Calculated properties

| Formula | Space group | System | Theory | Remark | Result |
|---|---|---|---|---|---|
| Ti3CSe3 | P21/m | - | r²SCAN | - | formation enthalpy -1.23 eV atom⁻¹ |
| HfAgCsBr6 | P-31c | - | r²SCAN+rVV10 | - | shortest Hf–Br distance 2.62 Å; shortest Ag–Br distance 2.85 Å; shortest Cs–Br distance 3.56 Å |
| Hf3C2N | P-3m1 | - | optPBE-vdW | - | formation enthalpy -1.40 eV atom⁻¹ |
| ScSiIO6 | P312 | - | GGA-PBEsol | doubtful: two programs disagree under PBEsol | formation enthalpy -1.74 eV atom⁻¹ |
| InLi3Se2Cl2 | P-4m2 | - | r²SCAN+rVV10 | - | formation enthalpy -1.55 eV atom⁻¹ |
| CaSiP2 (110) | I-42d | outermost layer P, subsurface CaSi, from the bulk band edges | HSE | - | VBM depth below vacuum 4.46 eV |
| Sm3Ge2Si2 | Immm | - | r²SCAN | - | bulk elastic modulus 86 GPa |
| YPd4Ga2Al | R-3m | - | r²SCAN | - | avg. Bader vol. (Y) 15.5 Å³; avg. Bader vol. (Pd) 20.7 Å³; avg. Bader vol. (Ga) 14.5 Å³; avg. Bader vol. (Al) 6.0 Å³ |
| AlCuRuSc | Pmmm | - | r²SCAN | - | shortest Cu–Al distance 2.65 Å; shortest Sc–Ru distance 2.65 Å |
| AgLuSe2 | P2_12_12_1 | - | r²SCAN | - | r2SCAN Boltzmann-transport lattice thermal conductivity κl along the best-conducting direction at room temperature 0.87 W/m-K |
| NbTaO5 | Pnma | - | r²SCAN | has imaginary modes | largest imaginary phonon frequency -23 cm^-1; maximum phonon frequency 1028 cm^-1; highest LO phonon frequency at Γ 1023 cm^-1 |
| Rb4CuCo2O7 | P-1 | - | r²SCAN+U | - | EFG tensor eigenvalue Vzz for Cu -3.69 ×10²¹ V/m²; asymmetry parameter of the electric field gradient at Cu 0.05; Cu quadrupolar coupling magnitude 19.6 MHz; highest nuclear quadrupole resonance frequency of copper 9.83 MHz; EFG tensor eigenvalue Vzz for Co -7.26 ×10²¹ V/m²; asymmetry parameter of the electric field gradient at Co 0.29 |